When monoclinic TiNaOF3 (space group Cc) is calculated with r2SCAN meta-GGA, the magnetic moment is 0.00 μB per formula unit.
When Sr3MnFeO6 (space group R-3c) is calculated with r2SCAN meta-GGA (remark: another spin order may be lower), the total magnetic moment is 7.00 μB per formula unit.
When orthorhombic ZnBe2H6 (space group Ibam) is calculated with HSE06 hybrid DFT, the total magnetic moment per formula unit is 0.00 μB.
We ran r2SCAN meta-GGA on rhombohedral CuScF6 (space group R-3m) (remark: another spin order may be lower) and found that its magnetic moment per formula unit is 2.0 μB.
We ran r2SCAN meta-GGA on tetragonal Mn2YB2 (space group I4/mmm) (remark: other calculations of this phase find no net moment) and found that its magnetic moment per formula unit is 3.34 μB.
We ran r2SCAN+U on monoclinic MoCrO4 (space group C2/c) and found that its net moment per formula unit is 4.00 μB.
We ran r2SCAN meta-GGA on CaMgC6P (space group P3m1) and found that its magnetic moment is 0.00 μB/formula unit.
When monoclinic W3CrRb2O12 (space group C2/m) is calculated with PBE+U (remark: another spin order may be lower), the total magnetic moment is 2.00 μB per formula unit.
We ran r2SCAN+rVV10 on cubic ZnKAs (space group P213) and found that its magnetic moment is 0.00 μB/formula unit.
We ran optB88-vdW on VOCl (space group Pmmn) (remark: in its own antiferromagnetic order) and found that its magnetic moment per formula unit is 0.00 μB.
We ran OFR2 on orthorhombic Au3FeF7 (space group Cmmm) (remark: another spin order may be lower) and found that its total magnetic moment is 4.09 μB per formula unit.
We ran WC on Ni7Li5 (space group Pmm2) (remark: another spin order may be lower) and found that its total magnetic moment per formula unit is 2.17 μB.
We ran DFT (PBE) on rhombohedral FeNi (space group R-3m) and found that its magnetic moment is 3.09 μB/formula unit.
When V2CoNi2Si4 (space group P3m1) is calculated with r2SCAN+SOC (remark: another spin order may be lower), the total magnetic moment is 1.52 μB/formula unit.
When ZrZn3 (space group P63/mmc) is calculated with r2SCAN meta-GGA, the net magnetic moment is 0.00 μB per formula unit.
When Pd4In3Al (space group Pm-3m) is calculated with r2SCAN meta-GGA, the total magnetization is 0.00 μB per formula unit.
When MnZrO3 (space group R-3) is calculated with HSE06 hybrid DFT, the magnetic moment per formula unit is 0.00 μB.
When trigonal Ta2Ba3RaO9 (space group P321) is calculated with DFT (PBEsol), the magnetic moment is 0.00 μB per formula unit.
When rhombohedral Ag3Pt (space group R-3m) is calculated with r2SCAN+rVV10, the magnetic moment is 0.00 μB/formula unit.
When orthorhombic Ni3Fe (space group Cmmm) is calculated with DFT (PBEsol), the total magnetic moment is 4.51 μB per formula unit.
We ran r2SCAN meta-GGA on monoclinic Y16Ba32LiO48F15 (space group Cm) and found that its total spin moment is 0.00 μB/formula unit.
We ran DFT (PBE) on orthorhombic RuMg2O4 (space group Cmce) (remark: doubtful: the run may have ended in a false, metastable or unconverged electronic or spin state) and found that its magnetic moment per formula unit is 0.01 μB.
We ran DFT (PBE) on tetragonal MnNb4Si (space group P4/mcc) and found that its total spin moment is 0.00 μB per formula unit.
When hexagonal strontium chloride phosphate (Sr5(PO4)3Cl) (space group P63/m) is calculated with r2SCAN meta-GGA, the net moment is 0.00 μB/formula unit.